First-principles data

crystal  space group  measured  method  result
La2MgPd4As3  P-4m2  -  DFT (r2SCAN)  energy above the hull (EAH) 76 meV atom⁻¹; cohesive energy 4.46 eV/atom; DOS at the Fermi level 0.46 per eV per atom; bare Sommerfeld coefficient 10.8 mJ/(mol K²); mass density 7.99 g cm⁻³
Cu8Si  Fm-3m  -  r2SCAN, harmonic  r2SCAN ratio of the top to the bottom of the first phonon gap (1 if gapless) 1; DFT-r2SCAN zero point energy 32.7 meV atom⁻¹; r2SCAN vibrational entropy at 298 K 283.5 J/(mol K)
Ca3Ni3Zn8  Immm  -  DFT (r2SCAN)  energy above the hull (EAH) 66 meV atom⁻¹; cohesive energy 2.53 eV/atom; DOS at the Fermi level 0.50 per eV per atom; bare Sommerfeld coefficient 16.5 mJ/(mol K²); mass density 5.72 g cm⁻³
Ta₂Nb  I4/mmm  -  PET-OMAD-S (machine-learned potential)  frequency of the lowest Γ-point optical mode (negative values denote imaginary frequencies) 124.9 cm-1; directionally averaged linear coefficient of thermal expansion (CTE) at 300 K 8.101 10⁻⁶/K; mean Gruneisen parameter ⟨γ⟩ (300 K) 1.758; Cp(300 K) 73.56 J/(mol K); standard entropy at 298.15 K 124.32 J/(mol K)
Cr₂C  Pnnm  -  DFT (r2SCAN)  energy above the hull (EAH) 13 meV atom⁻¹; cohesive energy 4.85 eV/atom; DOS at the Fermi level 0.30 per eV per atom; bare Sommerfeld coefficient 2.10 mJ/(mol K²); mass density 6.06 g cm⁻³
Ba2CoLiN  P4/mmm  -  PBEsol+DMFT  electronic specific heat coefficient Cel/T 14.660 mJ/(mol K²)
Sr₃Au₃Zn₂  Cmcm  -  DFT (r2SCAN)  energy above the hull (EAH) 15 meV atom⁻¹; cohesive energy 2.98 eV/atom; DOS at the Fermi level 0.54 per eV per atom; bare Sommerfeld coefficient 10.24 mJ/(mol K²); mass density 8.08 g cm⁻³; heat of formation with spin-orbit effects included -0.661 eV/atom
Hg  Cmmm  Hg (solid, R-3m): cohesive energy 15 kcal/mol, density 14.193 g/cm³ (234.35 K); Hg (α, R-3m): Sommerfeld coefficient 1.79 mJ/(mol K²)  DFT (r2SCAN)  energy above the hull (EAH) 0.0 meV atom⁻¹; cohesive energy 0.47 eV/atom; DOS at the Fermi level 0.27 per eV per atom; bare Sommerfeld coefficient 0.65 mJ/(mol K²); mass density 12.64 g cm⁻³; heat of formation with spin-orbit effects included -0.006 eV/atom
HfCo4Zn  F-43m  -  PBEsol+DMFT  electronic specific heat coefficient Cel/T 38.694 mJ/(mol K²)
LaAg₂Zn₂  I4/mmm  -  DFT (r2SCAN)  energy above the hull (EAH) 81 meV atom⁻¹; cohesive energy 2.75 eV/atom; DOS at the Fermi level 0.73 per eV per atom; bare Sommerfeld coefficient 8.60 mJ/(mol K²); mass density 7.61 g cm⁻³
Sc6AgC3  P21/m  -  DFT (r2SCAN)  energy above the hull (EAH) 34 meV atom⁻¹; cohesive energy 5.50 eV/atom; DOS at the Fermi level 0.63 per eV per atom; bare Sommerfeld coefficient 14.9 mJ/(mol K²); mass density 4.04 g cm⁻³
Ti₆ZnAl  Pm3̄  -  PBEsol+DMFT  electronic specific heat coefficient Cel/T 14.632 mJ/(mol K²)
Y₂PdRh  P4/mmm  -  PBEsol+DMFT  electronic specific heat coefficient Cel/T 7.204 mJ/(mol K²)
Ca6Mg7  R-3m  -  DFT (r2SCAN)  energy above the hull (EAH) 28 meV atom⁻¹; cohesive energy 1.96 eV/atom; DOS at the Fermi level 0.77 per eV per atom; bare Sommerfeld coefficient 23.5 mJ/(mol K²); mass density 1.69 g cm⁻³
Y₁₁Mg₉Cu₄  Cmmm  -  DFT (r2SCAN)  energy above the hull (EAH) 6 meV atom⁻¹; cohesive energy 3.34 eV/atom; DOS at the Fermi level 0.83 per eV per atom; bare Sommerfeld coefficient 47.0 mJ/(mol K²); mass density 3.99 g cm⁻³
MgY₃Ir₂RhZn₂  Amm2  -  PBEsol+DMFT  electronic specific heat coefficient Cel/T 11.358 mJ/(mol K²)